| formula | symmetry | theory | remark | energy of mixing from ScFe2SiC and ScFe2GeC in the Cmcm structure [meV/atom] |
|---|---|---|---|---|
| orthorhombic C2Fe4GeSc2Si | Amm2 | PBEsol+SOC | doubtful: it includes the strain energy of another functional's geometry | -6.372 |